kesterite Na2ZnSnS4; DD-RSH-CAM with spin-orbit coupling; calculated DD-RSH-CAM minimum direct gap minus fundamental gap: 0.00 eV
Na3AlH6 (space group P2_1/c, monoclinic); GW (G₀W₀@r2SCAN); calculated Eg: 5.8 eV